We ran r2SCAN on Zn3GaAlSe6 [R3] (at 600 K) and found that its ω at 50% κph accumulation is 34 cm^-1 and its ω at 90% κph accumulation is 58 cm^-1.
When RhSbS3 [Pnma] (at 600 K) is calculated with r2SCAN, the ω at 50% κph accumulation is 70 cm^-1 and the ω at 90% κph accumulation is 166 cm^-1.
When YAlTiO₅ [Pbam] (at T = 300 K) is calculated with r2SCAN, the ω at 50% κph accumulation is 84 cm^-1 and the ω at 90% κph accumulation is 292 cm^-1.
When spinel MnGa₂O₄ (at T = 600 K) is calculated with r2SCAN+U, the ω at 50% κph accumulation is 65 cm^-1 and the ω at 90% κph accumulation is 215 cm^-1.
We ran r2SCAN+U on LaTi(PO₄)₂ [C2] (at T = 600 K) and found that its ω at 50% κph accumulation is 68 cm^-1 and its ω at 90% κph accumulation is 440 cm^-1.
When RuP2O7 [P-1] (at 600 K) is calculated with r2SCAN, the ω at 50% κph accumulation is 64 cm^-1 and the ω at 90% κph accumulation is 210 cm^-1.
We ran r2SCAN on Na2Si2O5 [P21/c] (at 300 K) and found that its ω at 50% κph accumulation is 66 cm^-1 and its ω at 90% κph accumulation is 412 cm^-1.
We ran r2SCAN on MgZnS₂ [Pna2₁] (at T = 600 K) and found that its ω at 50% κph accumulation is 46 cm^-1 and its ω at 90% κph accumulation is 121 cm^-1.
When Zn₂SnSe₄ [I4̄] (at T = 300 K) is calculated with r2SCAN+rVV10, the ω at 50% κph accumulation is 39 cm^-1 and the ω at 90% κph accumulation is 72 cm^-1.
When MnRhTiSe4 [Cm] (at 600 K) is calculated with r2SCAN, the ω at 50% κph accumulation is 48 cm^-1 and the ω at 90% κph accumulation is 112 cm^-1.
We ran r2SCAN on BaSm₂PtO₅ [P4/mbm] (at T = 600 K) and found that its ω at 50% κph accumulation is 63 cm^-1 and its ω at 90% κph accumulation is 383 cm^-1.
When ThP₂S₆ [P4₂/m] (at T = 300 K) is calculated with r2SCAN+rVV10, the ω at 50% κph accumulation is 29 cm^-1 and the ω at 90% κph accumulation is 66 cm^-1.
When baddeleyite TiO₂ (at T = 300 K) is calculated with r2SCAN, the ω at 50% κph accumulation is 133 cm^-1 and the ω at 90% κph accumulation is 347 cm^-1.
We ran r2SCAN on AuCrS₂ [R3̄m] (at T = 600 K) and found that its ω at 50% κph accumulation is 78 cm^-1 and its ω at 90% κph accumulation is 195 cm^-1.
We ran r2SCAN on NaNd₂RuO₆ [P2₁/c] (at T = 600 K) and found that its ω at 50% κph accumulation is 48 cm^-1 and its ω at 90% κph accumulation is 188 cm^-1.
When LaAgTe2 [P21/c] (at 300 K) is calculated with r2SCAN+rVV10, the ω at 50% κph accumulation is 24 cm^-1 and the ω at 90% κph accumulation is 85 cm^-1.
We ran r2SCAN on ZnSe [R3m] (at 300 K) and found that its ω at 50% κph accumulation is 46 cm^-1 and its ω at 90% κph accumulation is 101 cm^-1.
We ran r2SCAN+U on AgMnPdO₄ [Imma] (at T = 600 K) and found that its ω at 50% κph accumulation is 61 cm^-1 and its ω at 90% κph accumulation is 316 cm^-1.
When Ba₂SrB₆O₁₂ [R3̄c] (at T = 300 K) is calculated with r2SCAN, the ω at 50% κph accumulation is 46 cm^-1 and the ω at 90% κph accumulation is 91 cm^-1.
We ran r2SCAN on M'-LuTaO₄ [P2/c] (at T = 300 K) and found that its ω at 50% κph accumulation is 70 cm^-1 and its ω at 90% κph accumulation is 353 cm^-1.
When WSe₂ [P6₃mc] (at T = 600 K) is calculated with r2SCAN+rVV10, the ω at 50% κph accumulation is 70 cm^-1 and the ω at 90% κph accumulation is 108 cm^-1.
When SrWN₃ [P1] (at T = 300 K) is calculated with r2SCAN, the ω at 50% κph accumulation is 64 cm^-1 and the ω at 90% κph accumulation is 143 cm^-1.
When BiRuTe [P2₁/c] (at T = 600 K) is calculated with r2SCAN, the ω at 50% κph accumulation is 47 cm^-1 and the ω at 90% κph accumulation is 92 cm^-1.
When Fe(SeO₄)F [P1̄] (at T = 300 K) is calculated with r2SCAN+U, the ω at 50% κph accumulation is 59 cm^-1 and the ω at 90% κph accumulation is 233 cm^-1.
We ran r2SCAN on NaGeTaO5 [C2/c] (at 300 K) and found that its ω at 50% κph accumulation is 59 cm^-1 and its ω at 90% κph accumulation is 467 cm^-1.
When Ni₂Ge₃O₈ [C2/m] (at T = 600 K) is calculated with r2SCAN+U, the ω at 50% κph accumulation is 75 cm^-1 and the ω at 90% κph accumulation is 208 cm^-1.
We ran r2SCAN on Sr2Cu(PO4)2 [C2/m] (at 300 K) and found that its ω at 50% κph accumulation is 61 cm^-1 and its ω at 90% κph accumulation is 196 cm^-1.
We ran r2SCAN+rVV10 on AgAuAl₂Te₄ [I4̄] (at T = 300 K) and found that its ω at 50% κph accumulation is 32 cm^-1 and its ω at 90% κph accumulation is 87 cm^-1.
We ran r2SCAN+rVV10 on Cs₂LiNbS₄ [P1̄] (at T = 300 K) and found that its ω at 50% κph accumulation is 23 cm^-1 and its ω at 90% κph accumulation is 63 cm^-1.
We ran r2SCAN on SrPbGeO₄ [P2₁2₁2₁] (at T = 300 K) and found that its ω at 50% κph accumulation is 32 cm^-1 and its ω at 90% κph accumulation is 130 cm^-1.
We ran r2SCAN+rVV10 on RbBa₄Sb₃O [I4/mcm] (at T = 300 K) and found that its ω at 50% κph accumulation is 30 cm^-1 and its ω at 90% κph accumulation is 107 cm^-1.
We ran r2SCAN on MgSnTeO₆ [P321] (at T = 600 K) and found that its ω at 50% κph accumulation is 62 cm^-1 and its ω at 90% κph accumulation is 131 cm^-1.